Simulation summary

Crystal, Symmetry, Theory, Result
Ba2TlPCl2, P-6m2, DFT (PBEsol), unit-cell volume 200.9 Å³; number of atoms in the cell 6
Mg1 Nb2 O6, P4_2/mnm, MACE-MPA-0 (machine-learned potential), cell volume V 214.3 Å³; number of atoms in the cell 18; volume per atom 11.91 Å³
Co1 I1 O6 Sr1, P312, DFT (PBEsol), unit-cell volume (Z = 1) 118.1 Å³; volume per atom 13.12 Å³
B1 C1 Mn4, I422, HSE03, volume of the unit cell (Z = 2) 98.32 Å³
O4 Pt1 V1, I4_1md, r2SCAN+U, unit cell volume (Z = 4) 248.6 Å³
B5 N6 Sb1, P-6m2, rVV10, unit cell volume 146.9 Å³; number of atoms in the cell 12
HfW2, P63/mmc, r2SCAN+SOC, cell volume (Z = 4) 218.4 Å³
Al3 Ni2 Y1, P6/mmm, r2SCAN meta-GGA, unit cell volume (Z = 3) 282.2 Å³